DFT results

Q: What does r2SCAN + SOC give for n-type carriers in double perovskite La2ZnPtO6?
A: The Seebeck coefficient at 600 K (doping 1e+18 per cm³) is -703 μV/K, the Seebeck coefficient at 600 K (doping 1e+19 per cm³) is -504 μV/K, the Seebeck coefficient at 600 K (doping 1e+20 per cm³) is -309 μV/K and the Seebeck coefficient at 600 K (doping 1e+21 per cm³) is -130 μV/K.

Task: estimate the r2SCAN+U result for monoclinic NbV2O6 (P21/c).
Answer: density 5.09 g/cm³ and energy above competing phases 6 meV/atom

Task: estimate the DFT (PBEsol) result for orthorhombic VNi5 (Cmmm).
Answer: lowest optical phonon at the zone centre (negative if imaginary) 182.9 cm⁻¹

Task: estimate the hybrid DFT (HSE06) result for silicon substituting for boron (Si_{B}) in rhombohedral Ba2MgB6O12 (R-3).
Answer: transition level above valence band (+1/-1) 4.36 eV and transition level below conduction band (+1/-1) 2.84 eV

Task: estimate the r2SCAN+rVV10 result for non-crystalline As45S55 (remark: a learned potential made the glass).
Answer: harmonic heat capacity (500 K) 0.468 J/(g K) and harmonic heat capacity (600 K) 0.474 J/(g K)

Task: estimate the DFT (r2SCAN) result for trigonal Ra4Ba4PtHf7O24 (P-3m1).
Answer: net moment 0.00 μB/atom

Q: What does hybrid DFT (HSE06) give for Cs2LiScCl6 (Fm-3m)?
A: The energy of formation is -2.21 eV/atom.

Q: What does SevenNet-l3i5 (machine-learned potential) give for orthorhombic Cu2HgSiO4 (Pmn21)?
A: The bulk modulus is 97 GPa.